beta-LiAsSe$_{2}$ / r2SCAN+rVV10 / magnetic moment 0.00 μB/atom
SmAlH6 [R-3m] / PBEsol+SOC / magnetic moment 0.62 μB/atom
tetragonal ScFe$_{2}$Ga$_{4}$ [I4/mmm], at 4 GPa / GGA-PBEsol / magnetic moment 0.47 μB/atom
brannerite UTi$_{2}$O$_{6}$ / EV93 / magnetic moment 0.22 μB/atom
Y3Mn4Ge4 [Immm] / GGA-PBEsol / magnetic moment 0.88 μB/atom
Ta4Fe2C [Fd-3m] / r2SCAN meta-GGA / magnetic moment 0.00 μB/atom
orthorhombic ZrSi$_{3}$ [Pmma] / r2SCAN meta-GGA / magnetic moment 0.00 μB/atom
monoclinic Cs$_{3}$Sr$_{2}$PuO$_{6}$ [C2/m] / r2SCAN+U / magnetic moment 0.25 μB/atom
triclinic AlSi$_{5}$B$_{23}$ [P1] / r2SCAN+rVV10 / magnetic moment 0.00 μB/atom
cubic KBaTi$_{2}$O$_{6}$ [Fm$\bar{3}$m] / r2SCAN meta-GGA (remark: doubtful) / magnetic moment 0.10 μB/atom
orthorhombic Ni$_{5}$CoPd$_{3}$Pt [Pmm2] / r2SCAN meta-GGA / magnetic moment 0.75 μB/atom
orthorhombic MoCo$_{5}$ [Cmmm] / mBEEF / magnetic moment 1.19 μB/atom
FeRu5Sn6 [C2/m] / GGA-PBEsol / magnetic moment 0.37 μB/atom
La5Al2Sb [I4/mcm] / r2SCAN meta-GGA / magnetic moment 0.12 μB/atom
SrMn(SeO3)2 [P21/c] / r2SCAN+U / magnetic moment 0.00 μB/atom
MnZn2Ga [P4/mmm] / r2SCAN meta-GGA (remark: the magnetic order is undecided) / magnetic moment 0.78 μB/atom
ScTi2Tc4 [R-3m] / r2SCAN meta-GGA / magnetic moment 0.00 μB/atom
Na2UO3 [C2/m] / r2SCAN meta-GGA / magnetic moment 0.33 μB/atom
tetragonal CsRb$_{2}$MnO$_{4}$ [I$\bar{4}$], in the CsRb$_{2}$ReO$_{4}$ lattice / PBEsol+SOC / magnetic moment 0.25 μB/atom
trigonal PdRe$_{2}$O$_{8}$ [P$\bar{3}$] / r2SCAN+rVV10 / magnetic moment 0.18 μB/atom
orthorhombic Ti$_{3}$CBi [Cmcm] / r2SCAN+rVV10 / magnetic moment 0.00 μB/atom
HfOS [P213] / r2SCANh / magnetic moment 0.00 μB/atom
Sc5Ga3 [P63/mcm] / BEEF-vdW / magnetic moment 0.00 μB/atom
elpasolite cesium sodium gadolinium chloride / r2SCAN+rVV10 / magnetic moment 0.70 μB/atom
orthorhombic BiZn$_{2}$O$_{2}$(AsO$_{4}$) [Pnma] / r2SCAN+rVV10 / magnetic moment 0.00 μB/atom
Ruddlesden-Popper Ca$_{2}$LaMn$_{2}$O$_{7}$ [I4/mmm] / r2SCAN+U / magnetic moment 0.58 μB/atom
tetragonal SrGe$_{3}$ [I4/mmm] / r2SCAN meta-GGA / magnetic moment 0.00 μB/atom
orthorhombic CaOs$_{2}$O$_{6}$ [Pnma] / r2SCANh / magnetic moment 0.00 μB/atom
cubic Mn$_{2}$CoZn(110) surface [F$\bar{4}$3m], 6.0 Å thick film / GGA-PBEsol (remark: doubtful: the cells may be in different spin or electronic states, so their differences needn't come from the stated change) / magnetic moment 1.00 μB/atom
Zr7SnO16 [P1] / r2SCAN meta-GGA / magnetic moment 0.00 μB/atom
tetragonal Fe$_{2}$CuAl$_{3}$ [P4/mmm], ε_[110] = +0.75%, uniaxial / WC / magnetic moment 0.03 μB/atom
V3AlH3 [Pm-3n] / r2SCAN meta-GGA / magnetic moment 0.00 μB/atom